Formula & Space group & Method & Remark & Result \\
\hline
Mn4Pt2CuAg & C222 & GGA-PBEsol & not the ground state & total spin moment 15.49 μB per formula unit \\
Sr2RhO4 & I4/mmm & GGA-PBE & - & magnetic moment per formula unit 0.8 μB \\
YZn3GaBi4 & P21/c & r2SCAN+rVV10 & - & net magnetic moment 0.00 μB/formula unit \\
SrLaInTe3 & Imm2 & HSE06 hybrid DFT & - & magnetic moment per formula unit 0.00 μB \\
Fe3CoB3 & Cmcm & r2SCAN meta-GGA & the magnetic order is undecided & total magnetic moment 8.43 μB/formula unit \\
BaSrNiWO6 & F-43m & HSE06 hybrid DFT & - & magnetic moment per formula unit 0.00 μB \\
TlNp2Br6 & C2/m & r2SCAN+rVV10 & - & total magnetic moment 9.0 μB per formula unit \\
Lu2GaAlO6 & Ibca & HSE06 hybrid DFT & - & magnetic moment per formula unit 0.00 μB \\
Li2In2AlGe2As & Cc & r2SCAN meta-GGA & - & net moment 0.00 μB/formula unit \\
MgTi2O4 & I41/a & r2SCAN+U & - & net magnetic moment 0.00 μB/formula unit \\
InTaS2 & P-6m2 & r2SCAN meta-GGA & - & total spin moment 0.00 μB per formula unit \\
CsAu2Sn2 & P-3m1 & r2SCAN meta-GGA & - & total spin moment 0.00 μB per formula unit \\
CuGa2AsS2 & I-4m2 & r2SCAN meta-GGA & - & total magnetic moment 0.00 μB per formula unit \\
ScCr2Co & P4mm & r2SCAN meta-GGA & - & net magnetic moment 0.00 μB per formula unit \\
UHSeI & R3m & r2SCAN+rVV10 & - & net magnetic moment 2.0 μB per formula unit \\
Ba3Sr2V4O15 & P-3m1 & r2SCAN meta-GGA & - & magnetic moment 0.00 μB/formula unit \\
K2TcCl6 & P21/c & r2SCAN+rVV10 & - & total magnetic moment per formula unit 0.00 μB \\
HfHg & P21/m & r2SCAN meta-GGA & - & total magnetic moment 0.00 μB/formula unit \\
BaSrNb2O6 & P4/mmm & r2SCAN meta-GGA & - & magnetic moment 0.00 μB per formula unit \\
ThSe2 & Pnma & GGA-PBE & - & total spin moment 0.00 μB per formula unit \\
VReFe4 & F-43m & r2SCAN meta-GGA & another spin order may be lower & magnetic moment 10.27 μB/formula unit \\
TiInB & Cmmm & r2SCAN meta-GGA & - & net magnetic moment 0.00 μB per formula unit \\
perovskite KMgF3 & Pm-3m & r2SCAN+rVV10 & - & magnetic moment per formula unit 0.00 μB \\
LiAlZrO4 & Imma & r2SCAN meta-GGA & - & magnetic moment 0.00 μB per formula unit \\
TlOF & Cmcm & r2SCAN+rVV10 & - & magnetic moment 0.00 μB/formula unit \\
Fe4Pt3Pd & C2/m & HISS & another spin order may be lower & net magnetic moment 14.67 μB per formula unit \\
YTiH6 & Fm-3m & SCAN+rVV10 & another spin order may be lower & total spin moment 1.00 μB/formula unit \\
Cs3Sn2Cl7 & I4/mmm & r2SCAN+rVV10 & - & total spin moment 0.00 μB/formula unit \\
Fe2Pd3Au & P4/mmm & DFT-LDA & - & total spin moment per formula unit 6.89 μB \\
Cs2Hf(O2)F4 & C2 & r2SCAN+rVV10 & - & total spin moment per formula unit 0.00 μB \\
FeTaO4 & Cmmm & r2SCAN+U & - & total magnetic moment 0.00 μB/formula unit \\
MnFeTi2O6 & R3 & r2SCAN meta-GGA & not the ground state & net magnetic moment 9.00 μB per formula unit \\